With Stillinger-Weber (force field), we obtain for Cd₄Se₂STe in Pm a unit cell volume of 227.2 Å³ and a number of formula units Z of 1. With DFT-r2SCAN, we obtain for Mn₇Fe in Im3̄m a conventional cell volume (16 atoms) of 219.2 Å³. Calculations on Hf₃Nb₃Al₂C₄ in P3̄m1 with DFT-PBE yield a unit cell volume (Z = 1) of 173.3 Å³. With r2SCAN+U, we obtain for Ba₂CoRhO₆ in I4/mmm a cell volume V of 256.8 Å³, a number of formula units Z of 2 and a volume per atom of 12.84 Å³. With SevenNet-0 (machine-learned potential), we obtain for ZnSnSiO₅ in C2/c a unit cell volume of 412.6 Å³, a number of formula units Z of 4 and a volume per atom of 12.89 Å³. With r2SCAN+U+rVV10, we obtain for Rb₂MnI₄ in P2₁/m a cell volume of 610.8 Å³ and a number of atoms in the cell of 14. With BEEF-vdW, we obtain for LaZrPd2Sb2 in P-3m1 a unit cell volume (6 atoms) of 138.3 Å³. Calculations on ThCu2Si2 in I4/mmm with r2SCAN+D3(BJ)-ATM yield a volume of the conventional unit cell of 163.5 Å³ and a number of formula units Z of 2. Calculations on Rb₂La₂ZnTe₅ in P2₁/m with r2SCAN+rVV10 yield a volume of the unit cell of 795.0 Å³ and a number of formula units Z of 2. Calculations on NaLaHf₂O₆ in Amm2 with DFT-PBE yield a cell volume V of 278.6 Å³ and a number of formula units Z of 2. With DFT-PBEsol, we obtain for Sc₃GaO in Pmmm a conventional cell volume (5 atoms) of 81.73 Å³. With r2SCAN+rVV10, we obtain for Li₂BeC₆H₃ in P3̄c1 a unit cell volume of 195.8 Å³ and a number of atoms in the cell of 24.